{"compound": "Hf2MnS4", "space_group": "C2/m", "method": "r2SCAN meta-GGA", "volume per atom [Å3/atom]": 19.1}
{"compound": "PbMo₃O₆(PO₄)₂", "space_group": "P2₁/m", "method": "r2SCAN+U", "total magnetic moment per atom [μB/atom]": 0.00}
{"compound": "Zr₄In₃", "space_group": "P6/mmm", "method": "r2SCAN meta-GGA", "DOS at the Fermi level [per eV per atom]": 0.35}
{"compound": "Ta2V2AuC3", "space_group": "P63/mmc", "method": "r2SCAN meta-GGA", "density of states at the Fermi energy including spin-orbit interaction [per eV per atom]": 0.62}
{"compound": "Cd3SeS2", "space_group": "Cmc21", "system": "(110) surface", "method": "r2SCAN+rVV10", "specific surface energy [J/m²]": 0.49}
{"compound": "CoSb₂O₃Br₂", "system": "chlorine incorporated on the oxygen sublattice (Cl_O) (site 2 of 2) in a sheet, 1 out of 12", "method": "HSE06 hybrid DFT", "remark": "not the ground state; doubtful", "E_vac − E_CBM [eV]": 3.94}
{"compound": "CsUTeO₆", "space_group": "Imma", "method": "r2SCAN meta-GGA", "computed band gap [eV]": 0.85}
{"compound": "Ga₂Al₂P₃Sb", "space_group": "C2", "system": "under an applied pressure of 3 GPa", "method": "HSE06 hybrid DFT", "remark": "without LO-TO splitting", "highest phonon wavenumber at q = 0 (without LO–TO splitting) [cm^-1]": 460}
{"compound": "Pd3IrSe8", "space_group": "R-3m", "method": "r2SCAN+rVV10", "layer exfoliation energy [meV/Å²]": 28.3, "layer exfoliation energy (ΔE_exf) [meV per atom]": 111, "exfoliation energy from a more stable stacking [meV/Å²]": 39.3, "monolayer DOS at EF [per eV per atom]": 0.61}
{"compound": "CaMg7Si8O24", "space_group": "P1", "method": "r2SCAN meta-GGA", "calcium electric field gradient (Vzz) [×10²¹ V/m²]": -4.67, "ηQ(Ca)": 0.81, "absolute value of the nuclear quadrupole coupling constant of calcium [MHz]": 4.61, "highest Ca NQR frequency [MHz]": 0.917}
{"compound": "MoNi₃Zn₂", "space_group": "P4/mmm", "method": "r2SCAN meta-GGA", "lowest zone-centre optic mode frequency (negative when imaginary) [cm^-1]": 109.2}
{"compound": "P-6m2 MoP(10-11) on I4/mmm La2BiO2(101)", "method": "r2SCAN+rVV10", "work of separation [J/m²]": 1.62, "closest atomic contact across the interface [Å]": 2.12, "contact potential difference V_CPD [eV]": 0.85}
{"compound": "Au₂ZrGa", "space_group": "Fm-3m", "system": "(110) surface, slab: large", "method": "BEEF-vdW, on RPBE's structures", "energy of adsorption Ead of hydrogen at the BEEF-vdW level [eV]": 0.13}
{"compound": "BaAsSe₃", "space_group": "P2₁/c", "system": "iodine incorporated on the selenium sublattice (I_Se), Wyckoff 4e, x = 0.36, y = 0.5, z = 0.27", "method": "r2SCAN+rVV10 with HSE06 band edges", "emission FWHM at room temperature for hole capture in charge state 0 [eV]": 0.37}
{"compound": "Pm-3m ruthenium aluminide (100)/P-1 Nb₂Se₉(001)", "method": "r2SCAN+rVV10", "remark": "this method failed a lab check: work of separation", "work of separation [J/m²]": 4.15}
{"compound": "AgCuSi", "space_group": "P-6m2", "method": "SevenNet-0 (machine-learned potential)", "remark": "doubtful: it relaxed to a cell whose proportions differ from the given one's by over 8%; without LO-TO splitting", "highest phonon wavenumber at q = 0 (without LO–TO splitting) [cm^-1]": 284}
{"compound": "CsRbHCl", "space_group": "R3m", "system": "(0001) biaxial strain, ε = +1.6%", "method": "TPSS", "computed band gap [eV]": 3.80}
{"compound": "CaLaZnSi₃", "space_group": "Fmmm", "method": "r2SCAN meta-GGA", "elastic modulus c11 [GPa]": 182, "elastic modulus c12 [GPa]": 36.4, "elastic modulus c13 [GPa]": 51.1, "elastic modulus c22 [GPa]": 111, "elastic modulus c23 [GPa]": 39.6, "elastic modulus c33 [GPa]": 171}
{"compound": "γ-AlH₃", "method": "r2SCAN meta-GGA", "elastic modulus c44 [GPa]": 19.5, "elastic modulus c55 [GPa]": 30.7, "elastic modulus c66 [GPa]": 36.3}
{"compound": "LiCeOSe", "space_group": "P4/nmm", "method": "r2SCAN shifted to the HSE06 gap", "direct-transition absorption onset at α = 1 × 10⁴ cm⁻¹ [eV]": 3.03, "computed absorption threshold measured from the band-gap energy [eV]": 0.09, "direct-transition absorption onset at α = 10 × 10⁴ cm⁻¹ [eV]": 5.72, "α_dir(589 nm) [per μm]": 0.00, "limiting efficiency of a 0.5-micrometre-thick solar cell based on the direct absorption spectrum [%]": 3.5}
{"compound": "GeSi8C", "space_group": "R3m", "method": "r2SCAN meta-GGA", "crystal density [g/cm^3]": 2.793, "mean NN distance [Å]": 2.220, "a [Å]": 3.728, "c [Å]": 45.84, "average Ge-site bond length (4 nearest neighbors) [Å]": 2.345}
{"compound": "chalcopyrite AgInSe₂", "method": "DD-RSH-CAM with spin-orbit coupling", "computed lowest direct band-to-band transition energy minus band gap in DD-RSH-CAM [eV]": 0.00}
{"compound": "Sr₅In₃", "space_group": "I4/mcm", "system": "(101) surface, terminated by half a plane of Sr over Sr and In", "method": "r2SCAN meta-GGA", "specific surface energy [J/m²]": 0.58}
{"compound": "P6₃/mmc rhodium monotelluride (10-10)/R-3m Ti₅Al₂C₃(0001)", "method": "r2SCAN+rVV10", "work of separation [J/m²]": 3.38, "closest atomic contact across the interface [Å]": 2.42, "contact potential difference V_CPD [eV]": -0.03}
{"compound": "MnAs₂S₄", "space_group": "C2/m", "method": "r2SCAN+rVV10 shifted to the HSE06 gap", "refractive index n for 589 nm light polarised normal to (001)": 3.23, "real part of the refractive index for E ∥ b at 589 nm": 3.63, "refractive index na at 589 nm": 3.61}
{"compound": "C14H14O3S", "space_group": "P-1", "method": "r2SCAN+rVV10", "density of states effective mass for electrons [m₀]": 13, "conduction-band effective DOS at room temperature [cm⁻³]": 1.2e+21, "energy difference between the first and second conduction bands [eV]": 0.05, "effective mass (holes) [m₀]": 20, "density-of-states mass md* for holes [m₀]": 9.9, "300 K effective density of valence-band states NV [cm⁻³]": 7.8e+20}
{"compound": "Ba5Fe3F19", "space_group": "I4/m", "method": "r2SCAN+U", "density of states effective mass for electrons [m₀]": 28, "conduction-band effective DOS at room temperature [cm⁻³]": 3.7e+21, "gap to the next-higher conduction band in the same spin channel [eV]": 0.00, "effective mass (holes) [m₀]": 28, "density-of-states mass md* for holes [m₀]": 23, "300 K effective density of valence-band states NV [cm⁻³]": 2.8e+21}
{"compound": "Y₂CoZn₂", "space_group": "C2/m", "method": "r2SCAN meta-GGA", "cobalt electric field gradient (Vzz) [×10²¹ V/m²]": 3.31, "ηQ(Co)": 0.48, "absolute value of the nuclear quadrupole coupling constant of cobalt [MHz]": 33.6, "highest Co NQR frequency [MHz]": 7.04}
{"compound": "Pbcn aluminum tantalate (010) covered by P6₃mc aluminum nitride (10-10)", "method": "r2SCAN+rVV10 with HSE06 band edges", "valence band offset of AlN with respect to AlTaO₄ [eV]": 1.88, "conduction band offset of AlN with respect to AlTaO₄ [eV]": 2.54}
{"compound": "Tl₂Cu₃FeTe₄", "space_group": "C222", "method": "r2SCAN+rVV10", "a-axis hole mass mh,a [m₀]": 0.61, "hole effective mass along the c axis [m₀]": 0.85, "mh* along b [m₀]": 1.1}
{"compound": "interface of Cd₀.₂₅Mg₀.₇₅S with germanium on GaAs(110)", "method": "HSE06 + SOC", "remark": "this method failed a lab check: barrier for electrons", "conduction band offset of Ge with respect to Cd₀.₂₅Mg₀.₇₅S [eV]": -0.114}
{"compound": "Ca16TiSi7O32", "space_group": "P1", "system": "(001) surface", "method": "r2SCAN meta-GGA", "specific surface energy [J/m²]": 1.01}